DFT results

Within PBEsol+DMFT, Ca2CrVO6 (space group C2/m) is found to have a calculated VBM–CBM gap of 1.62 eV.
chalcopyrite BeSnAs2 (space group I-42d) was studied in Boltzmann equation in the hybrid HSE06, where its relative coherence contribution to the lattice thermal conductivity at room temperature (BTE, HSE06) equals 0.45 %, its lattice thermal conductivity anisotropy κ_max/κ_min at room temperature (HSE06) equals 1.13, its phonon thermal conductivity κph at room temperature in the direction of poorest heat conduction, calculated with HSE06 equals 24.99 W/mK, its mean relative phonon linewidth at room temperature (HSE06) equals 0.3 % and its average lattice thermal conductivity at room temperature from the Boltzmann transport equation (HSE06) equals 27.15 W/mK.
bismuth aluminum oxide (BiAlO3) (space group Amm2) was studied in DFT (r2SCAN), where its E_form equals -2.26 eV per atom.
wurtzite lithium chloride was studied in DFT (r2SCAN), where its modulus of elasticity in shear equals 9.2 GPa, its E-modulus equals 24.8 GPa, its negative ratio of transverse to axial strain equals 0.34, its theoretical density equals 1.72 g/cm3, its bulk modulus −V(∂P/∂V) equals 26.3 GPa and its elastic anisotropy (universal index) equals 0.03. Experimentally, LiCl (Fm-3m) has a density of 2.068 g/cm³ (single crystal, 295 K) and a bulk modulus of 31.9 GPa (isothermal, static compression). Experimentally, LiCl (NaCl structure, Fm-3m) has a Young's modulus of 47.97 GPa (polycrystal, 298 K, Voigt-Reuss-Hill average of single-crystal constants, from single-crystal elastic constants). Experimentally, LiCl (rock salt, Fm-3m) has a shear modulus of 19.26 GPa (295 K, Hill average of measured single-crystal constants, ultrasonic pulse) and a Poisson's ratio of 0.248 (295 K, Hill average of single-crystal constants, ultrasonic pulse).
Within r2SCAN+U, potassium vanadium oxide (KV4O8) (space group C2/m) is found to have a hole effective mass along the b axis of 2.8 mₑ, an effective mass of holes at 14° to the ab-plane normal of 7.0 mₑ and a hole band mass in a direction inclined at 14° to [100] of 44 mₑ.
Within r2SCAN with HSE06 band edges, P substituting for Si in Li1 N3 Si2 (space group Cmc21) (remark: further charges may be stable) is found to have a photoluminescence linewidth at room temperature for recombination of a valence-band hole with the defect in charge state -3 of 0.79 eV.
Within DFT (r2SCAN), the Gd-Zn compound Gd2Zn17 (space group R-3m) is found to have an electric field gradient Vzz at Gd of -0.96 ×10²¹ V/m², a gadolinium electric field gradient (EFG) asymmetry parameter of 0.14, a modulus of the gadolinium nuclear quadrupole coupling e²Qq/h of 29.4 MHz and a highest-frequency Gd NQR line of 14.8 MHz.
lanthanum tin oxide (La2SnO5) (space group Pnma) was studied in r2SCAN+rVV10, where its E_form equals -3.09 eV per atom.
TlMnCl3 (thallium manganese chloride) (space group Pnma) was studied in r2SCAN+U and HSE06, where its static relative permittivity equals 18.4.
Within r2SCAN+U, calcium magnesium cobalt oxide (CaMg30CoO32) (space group P4/mmm) is found to have a K0 of 165 GPa.
Within DFT (r2SCAN), yttrium rhodium silicide (Y3Rh2Si4) (space group C2/m) is found to have a 4d orbital population per Y atom (occupied states) of 2.2, a mean energy of the filled yttrium 4d states measured from the Fermi level of -2.64 eV, a 4d orbital population per Rh atom (occupied states) of 8.4, a mean energy of the filled rhodium 4d states measured from the Fermi level of -3.32 eV, a 3p orbital population per Si atom (occupied states) of 2.8 and a mean energy of the filled silicon 3p states measured from the Fermi level of -3.31 eV.
Within DFT (r2SCAN), In4 N3 Sb1 (space group Pmm2) is found to have a density of electronic states g(E) within roughly 0.4 eV on either side of the Fermi level of 0.163 states/eV per atom.
As3 Pd6 Si1 Sr1 (space group P-6m2) was studied in DFT (r2SCAN), where its E_form equals -0.62 eV per atom.
Within r2SCAN+rVV10, Rb2S2 (rubidium disulfide) (space group P-62m) (at 300 K) is found to have an upper cut-off frequency enclosing 50% of the integrated spectral thermal conductivity κ(ω) for 100 nm grains of 35 cm^-1 and an upper cut-off frequency enclosing 90% of the integrated spectral thermal conductivity κ(ω) for 100 nm grains of 70 cm^-1.
Within DFT-PBEsol, As1 C3 Nb2 Ti2 (space group P63/mmc) is found to have a theoretical density of 6.84 g/cm3, an energy relative to competing phases of 43 meV per atom and a DOS at the Fermi level of 0.40 per eV per atom.
barium scandium bismuth oxide (Ba2ScBiO6) (space group R-3) was studied in hybrid DFT (HSE06), where its calculated widest band gap in the vicinity of the Fermi level equals 3.486 eV and its calculated energy gap between occupied and unoccupied states equals 3.486 eV.
Within DFT (r2SCAN), Nb6InSn (space group Amm2) is found to have an elastic modulus c44 of 76.5 GPa, an elastic modulus c55 of 36.6 GPa and an elastic modulus c66 of 78.1 GPa.
Within DFT (r2SCAN), hafnium platinum aluminum silicide (Hf3PtAl3Si2) (space group P-62m) is found to have an elastic modulus c11 of 195 GPa, an elastic modulus c12 of 113 GPa, an elastic modulus c13 of 123 GPa, an elastic modulus c33 of 228 GPa and an elastic modulus c44 of 88.3 GPa.
Within r2SCAN shifted to the HSE06 gap, LiCdPaS4 (space group Imma) is found to have a long-wavelength limit of the optical refractive index n∞ of 2.39, an electronic part of the relative permittivity (εel) of 5.72, a refractive index at a wavelength of 589 nm of 2.58, a birefringence Δn at long wavelengths of 0.173, a birefringence at 589 nm of 0.234 and an E_onset (direct absorption, α = 1/μm) of 2.72 eV.
the Sc-Ni-Al compound ScNiAl (space group P-62m) was studied in PBEsol+DMFT, where its long-time d-shell moment in the paramagnet (maximum over sites) equals 0.036 Bohr magnetons, its largest equal-time local magnetic moment of any d shell equals 0.996 Bohr magnetons and its quasiparticle mass enhancement factor m*/mb equals 1.069.
Within r2SCAN with HSE06 band edges, O vacancy in MgSnO3 (space group R3c) (in the growth that favours it most) (remark: further charges may be stable) is found to have a formation energy for EF in the middle of the band gap of 0.63 eV.
A (101)-oriented surface of calcium magnesium germanide (CaMgGe) (space group Pnma) (CaGe termination above Ca) was studied in DFT (r2SCAN), where its E_surf equals 0.89 J/m^2.
Within r2SCAN with HSE06 band edges, Mo on As's site in NaHf2(AsO4)3 (space group R-3c) is found to have a zero-phonon line for hole capture in charge state 0 of 4.11 eV, a Franck–Condon shift for hole capture at charge 0 of 1.46 eV, an average vibrational quantum for hole capture by a center of charge 0 of 86 meV, a Huang–Rhys factor S (lower bound, hole capture, q = 0) of 16.9, a classical NMP hole-capture barrier (initial charge state 0) of 1.21 eV and a PL peak position for radiative hole capture by the 0 charge state of 2.65 eV.
Ba1 Ga1 N1 O1 (space group Pca21) was studied in r2SCAN shifted to the HSE06 gap, where its long-wavelength limit of the optical refractive index n∞ equals 2.10, its electronic part of the relative permittivity (εel) equals 4.42, its refractive index at a wavelength of 589 nm equals 2.17, its birefringence Δn at long wavelengths equals 0.089, its birefringence at 589 nm equals 0.098 and its constringence equals 23.
the Hg0.5Zn0.0625Cd0.4375Se0.4375Te0.5625/ZnCdTe (81.25% Zn) interface on MgS0.0625Te0.9375(001) was studied in HSE06 with spin–orbit coupling, where its conduction band offset (Zn0.8125Cd0.1875Te relative to Hg0.5Zn0.0625Cd0.4375Se0.4375Te0.5625) equals 1.23 eV, its valence band offset (Hg0.5Zn0.0625Cd0.4375Se0.4375Te0.5625 relative to Zn0.8125Cd0.1875Te) equals -0.0437 eV, its calculated band gap Eg of Hg0.5Zn0.0625Cd0.4375Se0.4375Te0.5625 equals 0.334 eV and its calculated band gap Eg of Zn0.8125Cd0.1875Te equals 1.52 eV.
Sr7CaMn4Sb4O24 (space group I-4) was studied in hybrid DFT (HSE06) (remark: the magnetic order is undecided), where its largest atom-resolved magnetic moment equals 3.29 Bohr magnetons, its magnetisation μ0M equals 0.38 T and its FM stabilisation energy against the most favourable competing order equals 0.0 meV per magnetic atom.
Electrons in Sr2PO3N (space group Pnma) was studied in HSE06 with spin–orbit coupling, where its largest ratio of power factor to scattering time at room temperature equals 2.8 ×10¹⁰ W/(m K² s) and its largest ratio of power factor to scattering time at 600 K equals 7.8 ×10¹⁰ W/(m K² s).
BeMg3S4 (space group P-43m) was studied in DFT (LDA), where its effective mass of electrons equals 0.42 mₑ.
Within r2SCAN+U, strontium copper platinum oxide (Sr2CuPtO6) (space group P21/c) is found to have an orbital-resolved DOS at EF for Sr 4d (eV⁻¹ per Sr atom) of 0.056, an orbital-resolved DOS at EF for Cu 3d (eV⁻¹ per Cu atom) of 0.25, an orbital-resolved DOS at EF for Pt 5d (eV⁻¹ per Pt atom) of 1.00 and an orbital-resolved DOS at EF for O 2p (eV⁻¹ per O atom) of 0.35.
Within hybrid DFT (HSE06), a (001)-oriented surface of stannite copper cadmium tin sulfide (a half-occupied layer of Cu termination above 2 S, from the bulk band edges) is found to have a surface electron affinity (EA) of 4.45 eV.
Within r2SCAN+rVV10 shifted to the HSE06 gap, strontium calcium phosphide (Sr2CaP2) (space group Cmc21) is found to have a long-wavelength limit of the optical refractive index n∞ of 2.54, an electronic part of the relative permittivity (εel) of 6.45, a refractive index at a wavelength of 589 nm of 2.94, a birefringence Δn at long wavelengths of 0.035, a birefringence at 589 nm of 0.184 and an E_onset (direct absorption, α = 1/μm) of 2.14 eV.
YAlF6 (space group Fm-3m) (on the lattice of YGaF6) was studied in DFT (r2SCAN), where its lowest q = 0 optical phonon frequency ν_opt (minus sign if imaginary) equals 81.73 cm^-1, its one-third of the trace of the high-frequency dielectric tensor equals 1.871, its directionally averaged long-wavelength refractive index equals 1.368 and its birefringence Δn (ne − no) equals 0.000.